{"formula": "Cu2OsZr2Mg", "sg": "No. 164", "xc": "r2SCAN", "density [g/cm³]": 8.72, "cohesive energy (E_coh) [eV atom⁻¹]": 5.10, "N(E_F) [per eV per atom]": 0.41}
{"formula": "Rb4Mn3F11", "sg": "P4/mmm", "xc": "r2SCAN+U", "remark": "the magnetic order is undecided", "largest atomic magnetic moment [μ_B]": 4.11, "spontaneous magnetization [T]": 0.16, "magnitude of the spin polarisation of the Fermi-level density of states [%]": 12, "magnetic energy difference ΔE = E_other − E_FM (lowest-energy other order) [meV per magnetic atom]": -9}